Gd2MoO6 [I41/acd, No. 142] / r2SCAN+U / largest atomic moment 6.85 μB / magnetisation 0.00 T / lead of parallel spins over the best other order -4 meV per magnetic atom
Rb2HfO3 [Cmcm, No. 63] / r2SCAN shifted to the HSE06 gap / refractive index at long wavelengths 1.75 / electronic permittivity 3.05 / refractive index at 589 nm 1.77 / birefringence at long wavelengths 0.044 / birefringence at 589 nm 0.046 / Abbe number 45
InVO4 [I41/amd] / r2SCAN+D3(BJ)-ATM / mean electronic relative permittivity 4.441 / long-wavelength refractive index (mean over directions) 2.107 / birefringence (extraordinary less ordinary index) 0.137
V5As3 [C2/c, No. 15], Ge on the As site (Ge_As) (next to 2 As and 8 V), 1 in 12 / DFT (r2SCAN) (remark: doubtful: the average over energy may be far from the value at the Fermi level itself, and can even change the other way) / density of states within about 0.4 eV of the Fermi level 0.696 states/eV per atom